AgPt4Sr2As3 [P-4m2, no. 115]; PET-MAD-S 1.6 (machine-learned potential); cell volume per atom: 20.2 Å3/atom
B5N3P2 [Imm2, no. 44], neutral B-site vacancy (next to 3 N), 70-atom cell, from the pure elements; MACE-MPA-0+D3(BJ) (machine-learned potential); defect formation energy: 1.69 eV
Pt0.5Ni0.5Si [Pnma, no. 62], disordered solid solution; DFT (r2SCAN); formation energy: -0.57 eV per atom
Au2ZnF8 [P21/c, no. 14], free carriers (electrons); HSE06 with spin–orbit coupling; absolute Seebeck coefficient S(T = 600 K) at doping level N = 1e+18 cm⁻³: -736 uV/K; absolute Seebeck coefficient S(T = 600 K) at doping level N = 1e+19 cm⁻³: -538 uV/K; absolute Seebeck coefficient S(T = 600 K) at doping level N = 1e+20 cm⁻³: -341 uV/K; absolute Seebeck coefficient S(T = 600 K) at doping level N = 1e+21 cm⁻³: -150 uV/K
ZnAg2SiO4 [Pc, no. 7]; DFT (r2SCAN); shear modulus: 18.4 GPa; E-modulus: 52.4 GPa; Poisson's ratio: 0.42; theoretical density: 5.97 g/cm3; B: 110 GPa; elastic anisotropy (universal index): 0.44
AlCuNiZr [P-6m2, no. 187], Ti atom occupying a Zr lattice site (8-fold site), 1 in 8; DFT (PBEsol); substitution energy E_sub: 0.42 eV
CoGdH6 [R-3m, no. 166]; DFT (r2SCAN); total magnetic moment per atom: 0.00 μB per atom
ThCo2Ge2 [I4/mmm]; DFT (r2SCAN); D(EF): 0.51 per eV per atom
barium molybdate [Pnma, no. 62]; DFT (r2SCAN); hole effective mass along [010]: 1.7 m_e; hole effective mass along the a axis: 11 m_e; c-axis hole mass mh,c: 12 m_e
ZnCrTiP3O12 [R3c, no. 161]; r²SCAN+U; Cr NQCC (absolute value): 2.51 MHz; highest zero-field quadrupole resonance frequency of the Cr nuclei: 1.26 MHz; Vzz(Ti): 0.39 ×10²¹ V/m²; asymmetry parameter of the electric field gradient at Ti: 0.00; Ti NQCC (absolute value): 2.31 MHz; highest zero-field quadrupole resonance frequency of the Ti nuclei: 0.495 MHz
RuPuSrO6 [P-31c, no. 163]; DFT (r2SCAN); computed lowest direct bandgap: 1.00 eV; computed Eg (with SOC): 0.88 eV
Mg3PN [R-3c, no. 167]; DFT (r2SCAN); Vzz(N): -0.33 ×10²¹ V/m²; asymmetry parameter of the electric field gradient at N: 0.00; N NQCC (absolute value): 0.161 MHz; highest zero-field quadrupole resonance frequency of the N nuclei: 0.121 MHz
Ag3GeSe2S2 [C2, no. 5]; DFT (r2SCAN); √⟨u_a²⟩ of Se at 298 K: 0.153 Å; rms displacement of Se along the b axis at 298 K: 0.146 Å; rms thermal displacement of Se atoms parallel to c at 298 K: 0.146 Å; √⟨u_a²⟩ of S at 298 K: 0.140 Å; rms displacement of S along the b axis at 298 K: 0.145 Å; rms thermal displacement of S atoms parallel to c at 298 K: 0.143 Å
Pb5CdSe3Te3 [P3m1, no. 156]; DFT (PBEsol); elastic stiffness constant C11: 47.60 GPa; elastic stiffness constant C12: 48.42 GPa; elastic stiffness constant C13: 11.64 GPa; elastic stiffness constant C33: 102.8 GPa; elastic stiffness constant C44: 9.65 GPa
AlZnRh2Ca2 [Ibam, no. 72]; DFT (r2SCAN) (remark: metallic, and in good metals electrons carry most of the heat); Pugh's ratio B/G: 2.38; speed of sound (longitudinal): 4.29 km/s; transverse elastic wave velocity vt: 2.22 km/s; mean acoustic wave velocity: 2.49 km/s; TD: 273 K; amorphous limit of the lattice thermal conductivity: 0.66 W/m-K
monolayer SnS on a HfTe2 electrode; r²SCAN+rVV10 with HSE06 band edges (remark: this method failed a lab check: a barrier's change between two contacts, against spectra); n-type barrier height: 1.73 eV; p-type barrier height: 0.406 eV
AlPtNi4 [C2/m, no. 12]; DFT (r2SCAN); Vzz(Al): 0.84 ×10²¹ V/m²; asymmetry parameter of the electric field gradient at Al: 0.17; Al NQCC (absolute value): 2.99 MHz; highest zero-field quadrupole resonance frequency of the Al nuclei: 0.892 MHz
Ba3Tl2P4 [C2/c]; DFT (r2SCAN); theoretical density: 5.60 g/cm3; ΔE vs. competing phases: 118 meV per atom; energy of cohesion: 3.44 eV per atom
rhombohedral perovskite CuLaO3; DFT (r2SCAN); slope of Eg versus pressure: -3.3 meV/GPa; computed V(dE_g/dV): 0.58 eV; computed V(∂Eg^dir/∂V): -0.86 eV; d(log moment)/d(log volume): 0.62; B: 175 GPa
RhRuNi [Imm2, no. 44]; DFT (r2SCAN); mean Bader effective charge QB of Ni: 0.09 e; mean Bader effective charge QB of Ru: 0.10 e; mean Bader effective charge QB of Rh: -0.18 e
Bi2SrS6 [P-31m, no. 162]; HISS; computed Eg: 0.90 eV
Sr2PtBi2 [C2/m]; r²SCAN+rVV10; partial DOS of Sr 4d states at EF per eV and Sr atom: 0.23; partial DOS of Pt 5d states at EF per eV and Pt atom: 0.27; partial DOS of Bi 6s states at EF per eV and Bi atom: 0.032; partial DOS of Bi 6p states at EF per eV and Bi atom: 0.44
W2NbCrLi4O12 [P1, no. 1]; r²SCAN+U; ΔE to next VB (same spin): 0.04 eV
Co3Ga2Al2 [R-3m]; DFT (r2SCAN); mean Bader effective charge QB of Co: -1.37 e; mean Bader effective charge QB of Ga: 0.14 e; mean Bader effective charge QB of Al: 1.92 e
Co11Y3B4 [P6/mmm, no. 191]; DFT (r2SCAN); energy above the convex hull: 46 meV per atom; energy of cohesion: 5.23 eV per atom; theoretical density: 7.49 g/cm3
GaCuPtPd [F-43m, no. 216]; DFT (r2SCAN) (remark: elastically unstable); stiffness matrix element C11: 148 GPa; stiffness matrix element C12: 216 GPa; stiffness matrix element C44: 87.9 GPa
CoZr2B6 [Pbam, no. 55]; DFT (r2SCAN); d(log moment)/d(log volume): 3.53; B: 232 GPa
Au2Ge [C2/m, no. 12]; DFT (r2SCAN); cell volume per atom: 18.5 Å3/atom
cesium hexachlorotitanate(III) [C2/c, no. 15], (100) face, terminated by a half-occupied layer of TiCl2 over Cl; r²SCAN+U+rVV10; site-projected magnetic moment of the outermost Ti atoms: 0.79 Bohr magnetons
K2Co(SeO4)2·2H2O [P-1, no. 2]; r²SCAN+U; shear modulus: 17.6 GPa; E-modulus: 45.0 GPa; Poisson's ratio: 0.28; theoretical density: 3.21 g/cm3; B: 29.9 GPa; elastic anisotropy (universal index): 1.4
Ag (100) (Fm-3m)/MgSiAs2 (110) (I-42d), lattice match 3; r²SCAN+rVV10; shortest interfacial contact distance: 2.53 Å; interfacial dipole energy: -0.370 eV
AgTiB [Cmcm, no. 63], +2.4% biaxial strain in the (100) plane; DFT (PBEsol); lowest Γ-point phonon frequency excluding acoustic modes (imaginary reported as negative): 141.9 cm⁻¹